DFT results

At the r2SCAN meta-GGA level, Zn4N [#221] shows a unit-cell volume (Z = 1) of 69.67 Å³.
According to HSE06 hybrid DFT, ordered FeSn0.5Ge0.5 [#123] has a unit-cell volume of 52.26 Å³, a number of atoms in the cell of 4 and a volume per atom of 13.07 Å³.